- Al4FeHgS8 (space group F-43m): r²SCAN+rVV10 (remark: another spin order may be lower) net moment 4.00 μB/formula unit
- NaLiMg4Ga2Te8 (space group P-42m): r²SCAN+rVV10 net moment 0.00 μB/formula unit
- EuGa2Se4 (space group Fddd): optB88-vdW net moment 0.00 μB/formula unit
- nickel gallium oxide (space group P21/m): r²SCAN+U net moment 0.00 μB/formula unit
- triiron silicide (space group Fm-3m): DFT-PBE net moment 5.05 μB/formula unit
- AsNaSr (space group P-62m): r²SCAN+rVV10 net moment 0.00 μB/formula unit
- O4TaTi (space group Cmc21): DFT-PBEsol (remark: another spin order may be lower) net moment 1.00 μB/formula unit
- AgGaMg4S6 (space group P3): DFT-r2SCAN net moment 0.00 μB/formula unit
- Fe3N4 (space group Fd-3m): AM05+U (remark: another spin order may be lower) net moment 2.14 μB/formula unit
- MnSe4V (space group P2/m): r²SCAN+rVV10 net moment 4.16 μB/formula unit
- LaMgO6RuSr (space group R3): DFT-r2SCAN net moment 0.00 μB/formula unit
- Nb3Ni5Sb5 (space group Imm2): DFT-PBE net moment 0.00 μB/formula unit
- Cu2Mg2O3 (space group I41/amd): DFT-r2SCAN net moment 0.00 μB/formula unit
- BeCMg (space group P63/mmc): r²SCAN+rVV10 net moment 0.00 μB/formula unit
- rock-salt CaSe (space group Fm-3m): DFT-r2SCAN net moment 0.00 μB/formula unit
- CaO10Si4V (space group P4/ncc): r²SCAN+U net moment 0.00 μB/formula unit